Computed values

formula  space group  functional  remark  result
Ag3In2  P-3m1, trigonal  DFT (r2SCAN)  -  volume of the conventional unit cell 107.8 Å³; number of atoms in the cell 5; volume per atom 21.55 Å³
Sr4N2IBr  R-3m, rhombohedral  r2SCAN+rVV10  -  cell volume (hexagonal axes, 24 atoms) 608.4 Å³; volume per atom 25.35 Å³
PtBi2  Pnnm  r2SCAN+rVV10  -  volume of the conventional unit cell 158.8 Å³; number of formula units Z 2
Ag6NiF8  R-3, rhombohedral  r2SCAN+U  -  volume of the conventional unit cell (hexagonal axes) 612.0 Å³; number of atoms in the cell 45; volume per atom 13.60 Å³
Ba2LaO3F  P4/nmm, tetragonal  DFT (r2SCAN)  -  cell volume (14 atoms) 290.0 Å³; volume per atom 20.71 Å³
β-K2SO4-type barium orthosilicate  -  hybrid DFT (HSE06)  -  cell volume V 448.6 Å³; number of atoms in the cell 28
Al5GaSn  P4/mmm, tetragonal  hybrid DFT (HSE06)  -  volume of the unit cell 135.2 Å³; number of formula units Z 1
ThRu  Cmcm, orthorhombic  DFT (r2SCAN)  -  conventional cell volume (Z = 4) 178.5 Å³
W2SiGe  Pmm2  DFT (r2SCAN)  -  volume of the conventional unit cell (4 atoms) 61.15 Å³
K2CaHfSe4  P2/m, monoclinic  r2SCAN+rVV10  -  conventional cell volume 218.2 Å³; number of atoms in the cell 8
RhPt2Au  P4mm, tetragonal  DFT (r2SCAN)  -  unit cell volume 62.16 Å³; number of formula units Z 1; volume per atom 15.54 Å³
Sr3Pd3Ga2Sn  Amm2, orthorhombic  SevenNet-l3i5 (machine-learned potential)  -  unit cell volume 425.1 Å³; number of atoms in the cell 18
Ga12PoS11  P321, trigonal  HSE06+D3  -  unit cell volume 1048 Å³; number of atoms in the cell 48
Na4SiO4 (sodium orthosilicate)  P-42_1c, tetragonal  DFT (r2SCAN)  -  cell volume 219.8 Å³; number of formula units Z 2; volume per atom 12.21 Å³
fluorite-type CoSi2  Fm-3m  revPBE  -  unit-cell volume (12 atoms) 157.0 Å³
SrIn  Pm-3m, cubic  MS1  -  unit cell volume 67.96 Å³; number of formula units Z 1
NaLi2As  P-3m1, trigonal  r2SCAN+rVV10  -  unit-cell volume (Z = 2) 147.8 Å³
ScTiPbN  P-6m2, hexagonal  MACE-MPA-0 (machine-learned potential)  -  volume of the unit cell 264.8 Å³; number of atoms in the cell 16
Rb2NpPuS4  P2/m  r2SCAN+rVV10  -  unit cell volume 227.8 Å³; number of formula units Z 1
Cd2Pt3Si  R-3m, rhombohedral  DFT-PBEsol  -  unit cell volume (hexagonal axes, Z = 3) 294.4 Å³; volume per atom 16.35 Å³
InGaAl2Sb2As2  Cm, monoclinic  PET-OMAD-S (machine-learned potential)  -  volume of the conventional unit cell 431.4 Å³; number of formula units Z 2
NbRuPd  C2/m, monoclinic  DFT (r2SCAN)  -  cell volume 184.6 Å³; number of formula units Z 4; volume per atom 15.38 Å³
Ge2TeS  P4/mmm, tetragonal  MS2  -  unit cell volume 91.60 Å³; number of formula units Z 1
Ti4TaPd3  P4/mmm, tetragonal  HISS  -  volume of the unit cell 127.4 Å³; number of atoms in the cell 8; volume per atom 15.92 Å³
K6Hg3F14  P3, trigonal  DFT (r2SCAN)  -  unit cell volume 445.7 Å³; number of atoms in the cell 23
Ga2B4As3N3  P3m1, trigonal  DFT (r2SCAN)  -  volume of the conventional unit cell 138.9 Å³; number of atoms in the cell 12; volume per atom 11.57 Å³
Zr3Nb2C4  C2/m, monoclinic  PET-MAD-S 1.6 (machine-learned potential)  -  unit-cell volume (Z = 2) 245.4 Å³; volume per atom 13.63 Å³
Ni6CSn2  P-62m, hexagonal  MACE-MPA-0 (machine-learned potential)  -  volume of the unit cell (9 atoms) 111.9 Å³
Cs2TlAlF6  Fm-3m, cubic  hybrid DFT (HSE06)  -  unit cell volume 762.4 Å³; number of atoms in the cell 40
Al3NPAs  P3m1  DFT-PBEsol  -  volume of the unit cell (Z = 1) 105.2 Å³
Ba4Pd2CuZn  P-6m2, hexagonal  r2SCAN+rVV10  -  volume of the unit cell 291.4 Å³; number of formula units Z 1; volume per atom 36.42 Å³
SnSi2O6  C2, monoclinic  rigid-ion Morse (force field)  doubtful: it relaxed to a cell whose proportions differ from the given one's by over 8%  volume of the conventional unit cell (Z = 2) 266.7 Å³